DFT results

BiCoTa3 in P21/m was studied in PBEsol, where its cell volume V equals 181.5 Å³, its number of atoms in the cell equals 10 and its volume per atom equals 18.15 Å³.
AlB3As4 in Imm2 was studied in GFN1-xTB (tight binding) (remark: doubtful: it relaxed to a cell whose proportions differ from the given one's by over 8%), where its unit cell volume (16 atoms) equals 266.9 Å³.
K5AuBr4 in C2/m was studied in r²SCAN, where its unit cell volume (20 atoms) equals 726.7 Å³ and its volume per atom equals 36.33 Å³.
Within GFN1-xTB (tight binding), SiSn in Pmma is found to have a volume of the conventional unit cell of 107.5 Å³ and a number of formula units Z of 2.
Within r²SCAN, SrNi in Cmcm is found to have a conventional cell volume (8 atoms) of 206.5 Å³.
stannite InZn2CuS4 in I-42m was studied in vdW-DF-cx, where its cell volume equals 323.2 Å³ and its number of formula units Z equals 2.
Sr2MgLi in P4mm was studied in HSE06, where its cell volume V equals 150.5 Å³, its number of atoms in the cell equals 4 and its volume per atom equals 37.63 Å³.
NbTaP2 in Pc was studied in PBEsol, where its unit cell volume equals 124.1 Å³ and its number of atoms in the cell equals 8.
Within RPBE, Ag2KBN2 in I4/mmm is found to have a volume of the conventional unit cell (12 atoms) of 198.9 Å³.
PmPrTl2S4 in P2/m was studied in r²SCAN+rVV10, where its unit cell volume equals 221.3 Å³, its number of formula units Z equals 1 and its volume per atom equals 27.66 Å³.
Within r²SCAN, PbSi2Ge3 in Imm2 is found to have a volume of the unit cell of 290.3 Å³ and a number of atoms in the cell of 12.
HgNa2S2 in I4/mmm was studied in PBEsol, where its cell volume V (10 atoms) equals 255.8 Å³ and its volume per atom equals 25.58 Å³.